compound, space group, method, result
chlorothiodithiazyl chloride (N2S3Cl2), P2_1, r²SCAN+rVV10, mean Bader charge (N) -1.46 e; mean Bader charge (S) 1.28 e; mean Bader charge (Cl) -0.46 e
LaRh4Zn8, I4/mmm, DFT (r2SCAN), mean Bader charge (La) 1.53 e; mean Bader charge (Rh) -0.76 e; mean Bader charge (Zn) 0.19 e
chromium heminitride (Cr2N), I4_1/amd, DFT (r2SCAN), mean Bader charge (Cr) 0.85 e; mean Bader charge (N) -1.69 e
TaRuRhPd, Pmmm, DFT (r2SCAN), mean Bader charge (Ta) 1.53 e; mean Bader charge (Ru) -0.40 e; mean Bader charge (Rh) -0.57 e; mean Bader charge (Pd) -0.56 e